Simulation summary

Crystal; Symmetry; Theory; Remark; Result
cubic CsO4Cl; -; LDA; -; unit cell volume (24 atoms) 420.2 Å³
MnGaAl; I4/mmm; r2SCAN; -; conventional cell volume (Z = 4) 180.1 Å³
silicon(IV) oxide; P21/c, no. 14; PBEsol; -; unit cell volume (Z = 24) 1179 Å³
CaCu9Cd2; P4/mbm, no. 127; PBEsol; -; "unit-cell volume 340.3 Å³; number of formula units Z 2"
SmCsSe2; R-3m, no. 166; r2SCAN; -; unit cell volume (hexagonal axes, 12 atoms) 416.1 Å³
TiMoIr3Co3; P-4m2, no. 115; PBE; -; "volume of the conventional unit cell 105.4 Å³; number of atoms in the cell 8; volume per atom 13.18 Å³"
NiSnS3; R3m, no. 160; LDA; -; "volume of the conventional unit cell (hexagonal axes) 258.1 Å³; number of formula units Z 3"
K2PtS2; Immm, no. 71; rev-vdW-DF2; -; "volume of the unit cell 240.4 Å³; number of atoms in the cell 10"
In2Al5P3Sb4; R3m; HSE06; -; "volume of the unit cell (hexagonal axes) 1128 Å³; number of atoms in the cell 42"
vacancy-ordered double perovskite cesium hexabromostannate(IV); -; r2SCAN+rVV10; -; "volume of the unit cell (36 atoms) 1256 Å³; volume per atom 34.90 Å³"
akimotoite (magnesium metasilicate); R-3, no. 148; r2SCAN0; -; "unit-cell volume (hexagonal axes) 257.4 Å³; number of atoms in the cell 30; volume per atom 8.580 Å³"
TiTaCN; R3m; PET-OMAD-S (machine-learned potential); -; volume of the unit cell (hexagonal axes, Z = 3) 122.4 Å³
LaAg2Ga2; I4/mmm; PET-MAD-S 1.6 (machine-learned potential); -; "volume of the unit cell (Z = 2) 207.2 Å³; volume per atom 20.72 Å³"
C14H12Br4; P-1; r2SCAN+D3(BJ); -; "cell volume V 365.0 Å³; number of formula units Z 1"
Cs5As3O10; P212121, no. 19; r2SCAN+rVV10; -; "volume of the conventional unit cell 1503 Å³; number of formula units Z 4; volume per atom 20.88 Å³"
RbFePBr; Cc; PBE; doubtful; cell volume V (16 atoms) 469.0 Å³